Calculated properties

In2AlPSb2 (No. 119) by r²SCAN → unit cell volume 359.4 Å³, number of atoms in the cell 12